DFT results

formula  symmetry  lab value  functional  bulk elastic modulus [GPa]
Ti₆CN₂  P4₂/mnm, No. 136  -  DFT (r2SCAN)  209
Pt₂GaSn  P6̄m2, No. 187  -  DFT (r2SCAN)  150
La₂NiHfO₆  P2₁/c, No. 14  -  DFT (r2SCAN)  162
SrCaBi₃  Pnna, No. 52  -  r2SCAN+rVV10  41
trinickel boride  I4̄, No. 82  -  DFT (r2SCAN)  262
Sc₁₆O₁₅  R3̄m, No. 166  -  r2SCAN+rVV10  186
Zr₂GeN  P6₃/mmc, No. 194  -  PET-OMat-S (machine-learned potential)  152
Y₃Pt₃Al₈  C2/m, No. 12  -  DFT (r2SCAN)  115
cubic perovskite caesium calcium bromide  Pm3̄m, No. 221  -  r2SCAN+rVV10  24
Zn₂Pt₂SnO₈  P4₃2₁2, No. 96  -  DFT (r2SCAN)  128
Ca₄TiSn₃O₁₂  P1̄, No. 2  -  DFT (r2SCAN)  172
Cd₄Se₃S  Pmn2₁, No. 31  -  r2SCAN+rVV10  56
Na₂SnBr₄  Cmmm, No. 65  -  WC  13
BaSr₃Ce₂O₆  C2, No. 5  -  SevenNet-l3i5 (machine-learned potential)  88
Sr₃CaCoO₆  R3̄c, No. 167  -  r2SCAN+U  113
palladium  Fm3̄m, No. 225  bulk modulus 182 GPa (293 K)  DFT (PBEsol)  208
Hf₆Ni₁₆Ge₇  Fm3̄m, No. 225  -  DFT (r2SCAN)  199
MgZnAl  P-62m  -  DFT (r2SCAN)  68
Ba₂Ga₂Ge  C2/m, No. 12  -  DFT (r2SCAN)  34
La2NiSi2  C2/m  -  DFT (r2SCAN)  72
Ti₄NiPt₃Ge₄  P4̄3m, No. 215  -  DFT (PBEsol)  165
Al2ZrO5  Cmcm  -  DFT (r2SCAN)  170
tetragonal lithium manganese(III) oxide  I4₁/amd, No. 141  -  DFT (r2SCAN)  113
Ca₃Au₄In₇  C2/m, No. 12  -  DFT (r2SCAN)  66